First-principles data

K₄Pa₃NpO₁₂ in Im3̄m by DFT-r2SCAN => sizes of spin moments (with spin-orbit coupling, Np) 1.71 μB
Y2Cr3O12 in P-1 by DFT-r2SCAN => electron density of states mass 3.8 m_e, effective density of conduction states at 300 K 1.9e+20 per cm³, distance to the next conduction band 0.05 eV, hole mass 7.7 m_e, hole density of states mass 9.5 m_e, effective density of valence states at 300 K 7.4e+20 per cm³
Hf₂Pd in I4/mmm, spin-orbit: if heavy by Eliashberg theory (on r²SCAN's linear response, with PBEsol's spin-orbit correction) => superconducting temperature by isotropic Eliashberg theory in r2SCAN, with any correction for spin-orbit coupling 0.0 K, superconducting temperature by anisotropic Eliashberg theory in r2SCAN, with any correction for spin-orbit coupling 0.1 K, electron-phonon coupling λ in r2SCAN, with any correction for spin-orbit coupling 0.36, logarithmic mean energy of the phonons that couple in r2SCAN, with any correction for spin-orbit coupling 10.9 meV, Sommerfeld coefficient γ in r2SCAN, with any correction for spin-orbit coupling 5.37 mJ/(mol K²), product of λ and the phonons' mean square energy 56.5 meV²
Hf₃Ni in P4/mmm by rev-vdW-DF2 => lowest optical phonon at the zone centre (negative if imaginary) 82.70 cm⁻¹
Nb₃S₄ in Pnnm by r²SCAN+rVV10 => mean voltage with Li down to 0.05 V 1.12 V, capacity for Li down to 0.05 V 527 mAh/g, change of volume with Li down to 0.05 V 92 %
Tl₂Hg₃Se₄ in C2/c, neutral Tl vacancy, pure-element reservoirs, 36-atom supercell by DFT-HSE06 (remark: doubtful: it includes the strain energy of another functional's geometry) => defect formation energy 1.85 eV
Sc₂FeIr₂CoAl₂ in P4̄m2 by DFT-PBEsol => net moment 0.07 μB per atom
HfMo2O6 in R32 by DFT-r2SCAN => net moment 0.00 μB per atom